Li$_{2}$TaNbO$_{6}$ (R3) by LDA -> unit-cell volume (hexagonal axes) 305.7 Å³, number of atoms in the cell 30
beta-niobium subcarbide by LDA -> unit cell volume 122.2 Å³, number of formula units Z 3, volume per atom 13.58 Å³
gamma-trisilicon tetranitride (Fd$\bar{3}$m) by LAK -> volume of the conventional unit cell (56 atoms) 463.8 Å³
HfVO$_{4}$ (R$\bar{3}$m) by SevenNet-0 (machine-learned potential) -> conventional cell volume (hexagonal axes) 180.5 Å³, number of formula units Z 3
TiCrCN (R3m) by PET-OMat-S (machine-learned potential) (remark: not the ground state) -> unit cell volume (hexagonal axes, 12 atoms) 112.9 Å³
TaNbCr$_{2}$B$_{4}$ (Cm) by MACE-MPA-0 (machine-learned potential) -> unit-cell volume 320.2 Å³, number of formula units Z 4
BaSbSe2F (P4/nmm) by r²SCAN+rVV10 -> volume of the unit cell 258.4 Å³, number of atoms in the cell 10
LiNiH$_{3}$ (Pm$\bar{3}$m) by PBEsol -> conventional cell volume (5 atoms) 33.08 Å³
CaTe (F-43m) by r2SCAN -> volume of the unit cell 354.6 Å³, number of atoms in the cell 8, volume per atom 44.32 Å³
CoNiSi (Pnma) by r2SCAN -> unit cell volume (Z = 4) 127.7 Å³
RbF (P63/mmc) by MS2 -> unit cell volume 111.3 Å³, number of atoms in the cell 4
europium titanium oxide (Pm$\bar{3}$m) by PET-OMat-S (machine-learned potential) -> volume of the conventional unit cell 60.84 Å³, number of atoms in the cell 5